DFT results

DFT-LDA predicts that RbNaMoF6 (P312) has a unit cell volume of 154.3 Å³, a number of atoms in the cell of 9 and a volume per atom of 17.15 Å³.

AM05 gives TiNbPtAl₅ (Pmm2, orthorhombic) a unit cell volume (8 atoms) of 123.4 Å³ and a volume per atom of 15.43 Å³.

r²SCANh gives MgGaAlGeAs₄ (I4̄, tetragonal) a unit cell volume (Z = 2) of 376.8 Å³.

r2SCAN meta-GGA predicts that SiGe4 (R3m) has a unit cell volume (hexagonal axes) of 666.3 Å³ and a number of formula units Z of 6.

r²SCAN+rVV10 gives Li₂HgCl₄ (Cmmm, orthorhombic) a unit cell volume (Z = 2) of 287.7 Å³ and a volume per atom of 20.55 Å³.

r2SCAN meta-GGA predicts that Mg4ZrN4 (P2/c) has a unit cell volume (Z = 2) of 234.5 Å³.

r²SCAN+U gives VO (P-6m2) a unit cell volume of 201.6 Å³ and a number of formula units Z of 10.

r²SCAN+rVV10 predicts that NbBe₃ (R3̄m, rhombohedral) has a unit cell volume (hexagonal axes) of 377.3 Å³ and a number of formula units Z of 9.

EAM (force field) predicts that PdNi₃ (Cmmm, orthorhombic) has a unit cell volume of 96.44 Å³, a number of formula units Z of 2 and a volume per atom of 12.06 Å³.

r2SCAN meta-GGA predicts that YScSe2O6F2 (Pm) has a unit cell volume of 186.4 Å³ and a number of formula units Z of 1.

r2SCAN meta-GGA gives Y₅Se₇ (C2/m, monoclinic) a unit cell volume (24 atoms) of 624.7 Å³ and a volume per atom of 26.03 Å³.

r2SCAN meta-GGA predicts that Mn₂Ga₂C (P6₃/mmc, hexagonal) has a unit cell volume of 126.0 Å³ and a number of formula units Z of 2.